DFT results

Compound	Space group	Theory	Separation of the two highest valence bands in the VBM spin channel [eV]
FeMgO3	R-3, No. 148	r²SCAN+U	0.00
FeBi4S7	C2/m, No. 12	DFT-r2SCAN	0.62
La3CuCo2O9	P-3c1	r²SCAN+U	0.01
C17H11Cl2CuN3	P-1, No. 2	r²SCAN+rVV10	0.25
Rh2CrNa3Se6	C2/m, No. 12	DFT-r2SCAN	0.00
Cm2Tc2O7	Fd-3m	DFT-r2SCAN	0.00
NpLa2N4	Pbam, No. 55	DFT-r2SCAN	0.00
Pd4BaO8	R-3m, No. 166	DFT-r2SCAN	0.03